Simulation summary

Within r2SCAN+rVV10 with HSE06 band edges, S on Mo's site in 2H-MoS2 [P63/mmc] (in the growth that favours it most) is found to have a formation energy with Fermi level at valence band top (charge +1) of 3.81 eV, a formation energy with Fermi level at valence band top (charge 0) of 3.46 eV, a formation energy with Fermi level at valence band top (charge -1) of 4.25 eV and a formation energy with Fermi level at valence band top (charge -2) of 5.66 eV.
Cu$_{3}$Sc$_{2}$ [Cmce] was studied in r2SCAN meta-GGA, where its volume equals 16.3 Å³ per atom.
When InLiSe2 (orthorhombic, Pna21) is measured, the density is 4.47 g/cm³. InLiSe$_{2}$ [I4$_{1}$/amd] was studied in r2SCAN+rVV10, where its density equals 5.37 g/cm³ and its cohesive energy equals 3.37 eV/atom.
Within RPBE, ZrSiS [P4/nmm] is found to have an isotropic shear modulus of 81.8 GPa, an isotropic Young's modulus of 199 GPa, an isotropic Poisson's ratio of 0.215, an elastic constant C11 of 244 GPa, an elastic constant C12 of 65.7 GPa and an elastic constant C13 of 72.7 GPa.
MnUSe4 [P2/m] was studied in HSE06 hybrid DFT, where its theoretical gap of one spin equals 2.47 eV.
Holes in PdCdF$_{6}$ [R$\bar{3}$] was studied in HSE06 with spin–orbit coupling, where its Seebeck coefficient at 300 K (doping 1e+18 per cm³) equals 776 μV/K, its Seebeck coefficient at 300 K (doping 1e+19 per cm³) equals 578 μV/K, its Seebeck coefficient at 300 K (doping 1e+20 per cm³) equals 380 μV/K and its Seebeck coefficient at 300 K (doping 1e+21 per cm³) equals 190 μV/K.
TiFeCu$_{4}$O$_{6}$ [P$\bar{1}$] was studied in r2SCAN+U, where its formation energy equals -1.52 eV per atom.
Molybdenum at the vanadium position in VAlO$_{4}$ [I$\bar{4}$] was studied in r2SCAN with HSE06 band edges (remark: further charges may be stable), where its zero phonon line (hole capture at charge 0) equals 3.69 eV, its relaxation energy (hole capture at charge 0) equals 1.10 eV, its mean phonon energy (hole capture at charge 0) equals 104 meV, its lower bound on the Huang Rhys factor (hole capture at charge 0) equals 10.5, its classical barrier to nonradiative capture (hole capture at charge 0) equals 1.53 eV and its emission peak if radiative (hole capture at charge 0) equals 2.59 eV.
Arsenic at the selenium position in Te$_{2}$Se [P6$_{3}$mc] (under the most favorable growth conditions for the defect) was studied in r2SCAN+rVV10 with HSE06 band edges, where its formation energy with Fermi level at valence band top (charge +1) equals 1.09 eV, its formation energy with Fermi level at valence band top (charge 0) equals 1.36 eV and its formation energy with Fermi level at valence band top (charge -1) equals 1.37 eV.
Y$_{6}$C$_{3}$S$_{2}$ [C2/m] was studied in r2SCAN meta-GGA, where its log moment slope with log volume equals 0.08 and its hydrostatic bulk modulus equals 91.5 GPa.
SnMnLaBaO$_{6}$ [Cm] was studied in r2SCAN+U, where its net magnetic moment equals 0.40 μB per atom.
Within r2SCAN+rVV10, GaAg$_{2}$Ba$_{6}$ [Fmmm] is found to have a nearest neighbours (Ba–Ga) of 3.45 Å and a nearest neighbours (Ba–Ag) of 3.46 Å.
K$_{2}$ZnAt$_{4}$O$_{12}$·2H$_{2}$O [C2] was studied in r2SCAN meta-GGA, where its formation energy equals -0.89 eV per atom.
FeBe2B2 [Pnnm] was studied in r2SCAN meta-GGA, where its density equals 3.89 g/cm³, its energy above competing phases equals 309 meV/atom, its cohesive energy equals 4.81 eV/atom and its states at Fermi level equals 0.25 per eV per atom.
Sc$_{2}$Ba$_{2}$O$_{5}$ [Pbam] (300 K) was studied in r2SCAN meta-GGA, where its cubic forces at classical thermal displacements percent of harmonic equals 16, its four phonon percent of heat carrying phonons scattering equals 5 and its tunnelling percent of conductivity equals 11.
HfZr2Ni4Bi4 [I-42m] was studied in r2SCAN meta-GGA, where its hole mass (in the ab plane) equals 0.49 m_e and its hole mass (along c) equals 17 m_e.
Nb$_{6}$Rb$_{3}$SBr$_{17}$ [C2/c] was studied in r2SCAN+rVV10 shifted to the HSE06 gap, where its theoretical onset above band gap equals 0.02 eV, its onset of direct absorption at 10 per μm equals 0.88 eV, its direct absorption at 589 nm equals 2.6 per μm and its efficiency of an ideal solar cell 0.5 μm thick by direct absorption equals 22.3 %.
Within DFT (PBEsol), RhZnScO$_{4}$ [Imma] (+1.5% equibiaxial strain in (100), other strain components zero) (remark: without LO-TO splitting) is found to have a highest zone-center phonon frequency of 612 cm⁻¹.
Within r2SCAN meta-GGA, MgSc$_{3}$N [Pm$\bar{3}$m] is found to have a density of 3.13 g/cm³, an energy above competing phases of -4 meV/atom, a cohesive energy of 4.61 eV/atom and a states at Fermi level of 0.77 per eV per atom.
Within HSE06 hybrid DFT, Mn2GaC [C2/m] (remark: doubtful) is found to have a formation energy of 0.17 eV per atom.
MnCuBaSe$_{3}$ [P2$_{1}$/m] was studied in r2SCAN meta-GGA, where its density equals 5.64 g/cm³.
Within r2SCAN+rVV10, Na3MnPu2Se6 [C2/m] is found to have an electrons per atom (filled shells, Mn 3d) of 5.3, a band centre from the Fermi level (filled shells, Mn 3d) of -3.34 eV, an electrons per atom (filled shells, Pu 6d) of 2.2, an electrons per atom (filled shells, Pu 5f) of 5.2, a band centre from the Fermi level (filled shells, Pu 5f) of -1.40 eV and an electrons per atom (filled shells, Se 4p) of 4.7.
RhHfSc$_{2}$ [Cmcm] was studied in r2SCAN meta-GGA, where its colour CIELAB (L*) equals 77, its colour CIELAB (a*) equals -1, its colour CIELAB (b*) equals 5 and its colour CIELAB (C*) equals 5.
montroydite (HgO) [Pnma] (-2.4% biaxial strain in the (010) plane) was studied in rev-vdW-DF2 (remark: doubtful), where its hole mass (harmonic mean over directions) equals 1.167 m_e.
Within r2SCAN+rVV10 with HSE06 band edges, Fm-3m Ir(100) on C2/m Al2O3(100) (remark: this method failed a lab check: a barrier's change between two metals on one substrate) is found to have an electron barrier of 3.06 eV and a hole barrier of 3.58 eV.
Sc$_{4}$InN$_{5}$ [I4/m] (+1.5% (001) biaxial strain) was studied in r2SCAN meta-GGA, where its hole mass (harmonic mean over directions) equals 0.448 m_e, its energy relative to the unstrained cell equals 6.035 meV/atom and its mean in-plane stress, positive in tension equals 5.608 GPa.
Al$_{2}$Hf$_{3}$N [P4$_{1}$32] was studied in r2SCAN meta-GGA, where its volume equals 16.1 Å³ per atom.
An oxygen vacancy paired with calcium at the zirconium position in monoclinic ZrO$_{2}$ was studied in HSE06 hybrid DFT (remark: the host may rearrange around Ca_Zr–v_O(+2); a lower state of Ca_Zr–v_O(+2) may be missing), where its net spin moment (charge +2) equals 0 μB.
Within r2SCAN meta-GGA, NaC4N3 [P-1] is found to have an elastic constant (C45) of 1.7 GPa, an elastic constant (C46) of 1.8 GPa and an elastic constant (C56) of -2.0 GPa.
Zr$_{2}$HfScP$_{4}$ [P2/m] was studied in r2SCAN meta-GGA, where its theoretical band gap with spin-orbit coupling equals 0.00 eV.
F-43m CdS(111)A on F-43m GaAs(111)B, fit 3 was studied in r2SCAN+rVV10 with dielectric-dependent hybrid r2SCAN band edges (remark: not checked against measurements), where its valence offset (film less substrate) equals -2.03 eV and its conduction offset (film less substrate) equals -0.78 eV.
Ir5Zn [P4/mmm] was studied in r2SCAN meta-GGA, where its resistivity times mean free path along worst axis equals 9.72 ×10⁻¹⁶ Ω m².